Calculated properties

We ran DFT-HSE06 on hexagonal Si2 Y1 (P6/mmm, no. 191) and found that its cell volume (3 atoms) is 56.43 Å³ and its volume per atom is 18.81 Å³.
When orthorhombic Sb2 Se3 (Pnma, no. 62) is calculated with PET-OMat-S+D3(BJ) (machine-learned potential), the unit-cell volume is 528.2 Å³ and the number of atoms in the cell is 20.
When Hg3BeSe4 (I-42m) is calculated with r2SCAN+rVV10, the unit cell volume (16 atoms) is 405.3 Å³.
We ran DFT-r2SCAN on Tb5Ga3 (I4/mcm) and found that its volume of the unit cell is 825.9 Å³, its number of atoms in the cell is 32 and its volume per atom is 25.81 Å³.
We ran DFT-PBEsol on orthorhombic Au2 Ca1 Si2 (Fmmm, no. 69) and found that its conventional cell volume (20 atoms) is 370.4 Å³.
We ran PET-OMAD-S+D3(BJ) (machine-learned potential) on rhombohedral Al1 In1 N2 (R-3m, no. 166) and found that its unit-cell volume (hexagonal axes) is 121.8 Å³ and its number of formula units Z is 3.
We ran DFT-PBE on trigonal ordered TiSi$_{0.5}$Ge$_{1.5}$ (P3m1, no. 156) and found that its unit cell volume is 122.3 Å³, its number of atoms in the cell is 6 and its volume per atom is 20.39 Å³.
We ran CHGNet 0.3.0 (machine-learned potential) on Ag (C2/m) and found that its volume of the conventional unit cell (2 atoms) is 35.97 Å³.